crystal, space group, case, method, remark, result
K2NaCdBr5, "Cmc2_1, orthorhombic", -, r²SCAN+rVV10 shifted to the HSE06 gap, -, refractive index in the long-wavelength limit 1.77; electronic dielectric constant 3.12; optical constant n at 589 nm 1.80; optical anisotropy Δn in the long-wavelength limit 0.026; Δn(589 nm) 0.030; Abbe value 28
Sr2DyRuO6, P21/c, "(10-1) surface, ending in O over O and O, from the bulk band edges", r²SCAN, 4f levels left out, conduction band minimum below the vacuum level 4.2 eV